r²SCAN+U+rVV10 run on Rb₂MnInBr₆ (space group Fm3̄m) finished: magnitude of the In quadrupole coupling constant = 14.7 MHz, maximum indium nuclear quadrupole resonance (NQR) frequency = 2.46 MHz, principal EFG component Vzz at the Br site = 28.5 ×10²¹ V/m², bromine electric field gradient (EFG) asymmetry parameter = 0.00, magnitude of the Br quadrupole coupling constant = 213 MHz, maximum bromine nuclear quadrupole resonance (NQR) frequency = 106 MHz
HSE06+SOC run on NbO₂ (space group P2₁/c) finished: intrinsic carrier density at 600 K = 5.6e+16 cm^-3, intrinsic carrier density at 900 K = 2.4e+18 cm^-3
GAM run on CdZr₃N (space group Pmmm) finished: heat of formation = -0.49 eV/atom
PBEsol run on Rh₂Pt₃Cu₂ (space group R3m) (remark: doubtful) finished: density of electronic states g(E) within roughly 0.2 eV on either side of the Fermi level = 1.268 states/eV per atom
TASK run on MoS₂ (space group P6̄m2) finished: photon energy at which the absorption coefficient reaches 10 μm⁻¹ = 2.030 eV, reflectivity at 589 nm = 38.16 %, n at 589 nm = 4.150, n at 193 nm = 2.091, imaginary refractive index (193 nm) = 2.569; vs observed: MoS2 (molybdenite, P63/mmc): refractive index 4.7 (at 589.3 nm)
r²SCAN run on ordered Y₂AgGa₀.₅Al₀.₅ (space group R3̄m) finished: elastic shear modulus = 34.1 GPa, tensile modulus = 88.2 GPa, Poisson's ratio ν = 0.29, mass per unit volume = 5.84 g cm⁻³, hydrostatic bulk modulus = 71.4 GPa, A^U = 0.15
r²SCAN+SOC run on AgBSe₂ (space group P1̄) (remark: The undoped crystal's own electrons and holes change the coefficient by 10 μV/K or more up to 10¹⁸ per cm³ at 900 K, and the second set's often at heavier doping and lower temperature too. Those values hang on the gap, and on giving electrons and holes the same relaxation time. r2SCAN usually makes a gap too narrow. HSE06 gives these bands a gap of 1.67 eV) finished: σ/τ in the direction of maximum conductivity at zero doping and T = 600 K = 0.00017 ×10¹⁸ per Ω m s, σ/τ in the direction of maximum conductivity at zero doping and T = 900 K = 0.013 ×10¹⁸ per Ω m s, intrinsic conductivity per relaxation time σ/τ at 600 K along the second most conductive axis = 9.1e-05 ×10¹⁸ per Ω m s, intrinsic conductivity per relaxation time σ/τ at 900 K along the second most conductive axis = 0.0063 ×10¹⁸ per Ω m s, undoped conductivity-to-relaxation-time ratio in the third most conductive principal direction at 600 K = 3.1e-05 ×10¹⁸ per Ω m s, undoped conductivity-to-relaxation-time ratio in the third most conductive principal direction at 900 K = 0.0023 ×10¹⁸ per Ω m s
r²SCAN run on Sc2Pd2Si (space group C2/c) finished: absorption cross section per particle volume (C_abs/V) for a small sphere immersed in water, 400 to 700 nm = 19 μm²/μm³, absorption cross section per particle volume (C_abs/V) for a small sphere immersed in water, 700 to 1350 nm = 4.9 μm²/μm³
r²SCAN+rVV10 with dielectric-dependent hybrid r²SCAN band edges run on cubic ZnSe(110)/tetragonal InGaP₂(100) [zincblende (110)] junction, coincidence cell 3 (remark: this method missed its lab check) finished: hole barrier from the film into the substrate = -0.80 eV, electron barrier from the substrate into the film = 0.05 eV
rVV10 run on In₂Al₄Se₃S₃ (space group Cm) finished: incompressibility = 27 GPa
PBEsol run on ordered Sn₀.₅Si₀.₅O₂ (space group Pnc2) (remark: without LO-TO splitting) finished: top zone-centre optical mode = 802 cm-1
r²SCAN with HSE06 band edges run on wolframite-type MgMoO₄ (space group P2/c), Mg self-interstitial (Mgᵢ) (remark: further charges may be stable) finished: PL FWHM (300 K, hole capture, initial charge +1) = 0.64 eV
r²SCAN+SOC run on ScTaO₄ (space group C2/c), positive charge carriers (holes) finished: 600 K Seebeck coefficient when doped to 1e+18 carriers per cubic centimeter = 769 μV/K, 600 K Seebeck coefficient when doped to 1e+19 carriers per cubic centimeter = 571 μV/K, 600 K Seebeck coefficient when doped to 1e+20 carriers per cubic centimeter = 373 μV/K, 600 K Seebeck coefficient when doped to 1e+21 carriers per cubic centimeter = 181 μV/K
r²SCAN run on TeSeO₄ (space group Cc) finished: elastic shear modulus = 22.4 GPa, tensile modulus = 55.5 GPa, Poisson's ratio ν = 0.24, mass per unit volume = 4.76 g cm⁻³, hydrostatic bulk modulus = 29.2 GPa, A^U = 7.1; vs observed: density 4.927 g/cm³ (X-ray diffraction)
HSE06 run on MgHg2Sn2Se5 (space group R3m) finished: heat of formation = -0.46 eV/atom
r²SCAN run on CaAu9Bi2 (space group R-3m) finished: D(EF) with spin-orbit interaction = 0.38 per eV per atom
r²SCAN run on t-LaVO₄ finished: average lattice thermal conductivity at 300 K = 8.083 W/(m K), κL (⊥ c, 300 K) = 7.227 W/(m K), lattice thermal conductivity κL along c at 300 K = 9.796 W/(m K), isotopically pure lattice thermal conductivity κ_pure at 300 K, averaged over x, y and z = 8.090 W/(m K)
LDA run on α-quartz GeO₂ (space group P3₁21), Ni-on-Ge substitution (NiGe), Ni doping level: 11.1% finished: M_tot per cell = 4 Bohr magnetons, max. atomic spin moment ms = 1.992 Bohr magnetons
HSE06 run on ZrCuSiAs-type LaZnAsO (space group P4/nmm), O 1s core level finished: binding energy below the valence band edge = 528.37 eV
HSE06+SOC run on BaV2O6 (space group C2/m), electrons (remark: The electrons are so heavy that they may hop rather than move in bands, which the calculation assumes) finished: 600 K Seebeck coefficient when doped to 1e+18 carriers per cubic centimeter = -893 μV/K, 600 K Seebeck coefficient when doped to 1e+19 carriers per cubic centimeter = -694 μV/K, 600 K Seebeck coefficient when doped to 1e+20 carriers per cubic centimeter = -496 μV/K, 600 K Seebeck coefficient when doped to 1e+21 carriers per cubic centimeter = -296 μV/K
r²SCAN run on Ag₂SnBi (space group P4/mmm) finished: heat of formation = 0.20 eV/atom
r²SCAN+rVV10 shifted to the HSE06 gap run on KTlIn₂Br₄ (space group P2/m) finished: refractive index for 589 nm light polarised at an angle of 34° to the a-axis = 2.32, n (E ∥ b, λ = 589 nm) = 2.33, principal index of refraction at λ = 589 nm with vibration direction 53° from c = 2.33
PBEsol run on TiMo₂Ru (space group Immm) finished: heat of formation = -0.22 eV/atom
r²SCAN run on TiFeCoNi (space group Pmmm) finished: absorptive part of the interband relative permittivity at 3 eV = 23, absorptive part of the interband relative permittivity at 5 eV = 8.2